Simulation summary

hybrid DFT (HSE06) predicts that InSi2 (R-3m) (lattice parameters set to InGa2 values) has a calculated bandgap energy of 0.0 eV.
DFT (r2SCAN) gives Ac2CuGaO6 (P4/mmm) a heat of formation of -2.6 eV/atom.
r2SCAN+U predicts that orthorhombic Li3FeF6 has a per-atom electron population of the occupied Fe(3d) states of 5.5, an iron 3d band centre (filled states only, valence band top at zero) of -4.99 eV, a per-atom electron population of the occupied F(2p) states of 5.8 and a fluorine 2p band centre (filled states only, valence band top at zero) of -2.10 eV.
DFT (r2SCAN) predicts that LiHfPdIn (F-43m) has a heat of formation of -0.6 eV/atom.
DFT (r2SCAN) gives Na2CePaS4 (P2/m) a calculated band gap with SOC of 0.00 eV.
hybrid DFT (HSE06) gives C23H45N3O3 (P1) a calculated bandgap energy of 6.4 eV.
DFT (r2SCAN) gives La5Sn2Bi (I4/mcm) an elastic shear modulus of 25.1 GPa, a modulus of elasticity of 63.0 GPa, a Poisson's ratio of 0.26, a density ρ of 6.92 g/cm3, a bulk modulus (K) of 42.8 GPa and a universal anisotropy factor A_U of 0.24.
hybrid DFT (HSE06) predicts that PdZnAgCu (P4mm) (remark: doubtful: it relaxed to a cell whose proportions differ from the given one's by over 8%) has a frequency of the lowest Γ-point optical mode (negative values denote imaginary frequencies) of 122.1 cm^-1.
r2SCAN+rVV10 gives K12Pr10Se3S20 (P2) a compression modulus of 41 GPa.
r2SCAN+U predicts that Sc2V2O7 (C2/m) has a Weiss temperature θ_W of 706 K.
DFT (r2SCAN) gives V3Fe4Al (Pmmm) a reflection dip wavelength λ_dip of 520 nm and a R at the reflectance dip of 47 %.
hybrid DFT (HSE06) gives Cs2RbHg2F7 (I4/mmm) a calculated bandgap energy of 3.1 eV.
DFT (r2SCAN) gives Zn3As2 (C2/c) a net spin moment of 0.0 μ_B/atom.
a test of r2SCAN+U's magnetic order (no splitting calculated) predicts that YTiO3 (Cc) (remark: not an altermagnet) has an average altermagnetic spin splitting (HSE06) of 0.000 eV.
r2SCAN+rVV10 with HSE06 band edges predicts that yttrium orthoaluminate (001) with an Y3GaO6(110) overlayer has a valence band offset of the film with respect to the substrate of -0.00376 eV and a conduction band offset of the film with respect to the substrate of -1.93 eV.
r2SCAN+rVV10 predicts that the rubidium iodide (110)/Ge2ON2(110) interface has a W_sep of 0.760 J/m^2, a shortest distance across the interface of 2.59 angstrom and a dipole potential step across the interface of -1.14 eV.
r2SCAN with HSE06 band edges predicts that Mn on Sc's site in Sc2TeO6 (P42/mnm) has a ZPL energy for electron capture by the +1 charge state of 2.47 eV, a relaxation energy E_rel (electron capture, initial charge +1) of 0.96 eV, a mean phonon energy ħω for electron capture at q = +1 of 70 meV, a lower bound on the Huang–Rhys factor S for electron capture in charge state +1 of 13.6, a classical barrier for nonradiative electron capture in the +1 charge state of 0.59 eV and an emission peak energy for radiative electron capture in charge state +1 of 1.51 eV.
DFT (r2SCAN) predicts that SrTaO2N (Cc) has a dimensionless Fröhlich coupling strength for electrons of 1.59, a binding energy of the electron polaron of 114 meV, a hole Fröhlich coupling constant of 2.73, a stabilisation energy of the hole polaron of 199 meV and a ⟨ħω_LO⟩ of 71 meV.
DFT (r2SCAN) gives Rh7Zn (Fm-3m) a Rh–Rh nearest-neighbor distance of 2.68 angstrom and a shortest Rh–Zn bond length of 2.68 angstrom.
hybrid DFT (HSE06) predicts that K4Cu2SbAs (Amm2) has a calculated bandgap energy of 1.7 eV.
DFT (r2SCAN) predicts that Ca2ScGaS5 (Cmc2_1) (remark: signs depend on the cell's orientation) has a nonlinear optical coefficient d31 of -6.92 pm/V, a nonlinear optical coefficient d32 of 5.18 pm/V and a nonlinear optical coefficient d33 of 1.56 pm/V.
a dielectric-dependent hybrid + SOC gives the lanthanum scandate/SrxPb1−xTiO3 (x = 0.5) interface on a (001) GdScO3 substrate a valence band offset of the first layer with respect to the second layer of -0.893 eV, a calculated band gap E_g of the first layer of 6.209 eV and a calculated band gap E_g of the second layer of 2.601 eV.
r2SCAN+rVV10 predicts that RbCaVS4 (P2_1/m) has an average volume per atom of 26 Å³/atom.
DFT (r2SCAN) predicts that a ditantalum silicide contact on silicon(111), with C segregated at the interface has an interfacial energy σ of 1.52 J/m^2.
r2SCAN+U+rVV10 gives RbKCoBr4 (P21/m) a mean combined spin moment of each Co atom and the polarization it induces of 3 Bohr magnetons.
DFT (r2SCAN) predicts that LiInSi2O6 (C2/c) (at 600 K) has a median phonon group velocity (heat-carrying modes, κ_max direction) of 2.9 km/s and a median phonon lifetime (heat-carrying modes, κ_max direction) of 2.0 ps.
r2SCAN+rVV10 shifted to the HSE06 gap predicts that Cs2TlRuCl6 (Fm-3m) has a refractive index in the long-wavelength limit of 1.96, a high-frequency dielectric constant of 3.84, a real refractive index (589 nm) of 2.10, a threshold energy for direct absorption of 1 per micrometer of 2.22 eV, a calculated optical absorption onset relative to E_g of 0.14 eV and a threshold energy for direct absorption of 10 per micrometer of 4.20 eV.
DFT (PBEsol) predicts that Pd2CuSn4 (R-3m) (+1.6% biaxial strain in the (10-10) plane, other dimensions held) has an electronic density of states near the Fermi level (within about 0.2 eV) of 0.385 states/eV per atom, a ΔE vs. the undeformed cell of 6.695 meV per atom and an average in-plane normal stress (+ tensile, − compressive) of 3.122 GPa.
DFT (r2SCAN) predicts that Cs2LiNd(BO3)2 (Pbcm) has an rms displacement of Nd along the a axis at 298 K of 0.076 angstrom, an rms displacement u_rms of Nd along [010] at T = 298 K of 0.085 angstrom, a 298 K rms displacement ⟨u_c²⟩^(1/2) of neodymium atoms of 0.084 angstrom, an rms displacement of B along the a axis at 298 K of 0.094 angstrom, an rms displacement u_rms of B along [010] at T = 298 K of 0.096 angstrom and a 298 K rms displacement ⟨u_c²⟩^(1/2) of boron atoms of 0.092 angstrom.
r2SCAN+D3(BJ) gives cubic Mg2Ge a calculated largest energy gap near the Fermi level of 0.435 eV and a calculated HOMO-LUMO gap of 0.435 eV. Experimentally, Mg2Ge (Fm-3m) has a band gap of 0.55 eV (polycrystal, thermal gap, extrapolated to 0 K).
hybrid DFT (HSE06) gives MgS (F-43m) (temperature: 300) a c-axis lattice thermal conductivity at 300 K from the Boltzmann transport equation with HSE06 of 42.27 W/mK.
r2SCAN with HSE06 band edges predicts that F on S's site in 3R β-CuSCN (R3m) (remark: further charges may be stable) has a ZPL energy for electron capture by the 0 charge state of 2.37 eV, a relaxation energy E_rel (electron capture, initial charge 0) of 0.48 eV, a mean phonon energy ħω for electron capture at q = 0 of 53 meV, a lower bound on the Huang–Rhys factor S for electron capture in charge state 0 of 9.1, a classical barrier for nonradiative electron capture in the 0 charge state of 1.84 eV and an emission peak energy for radiative electron capture in charge state 0 of 1.88 eV.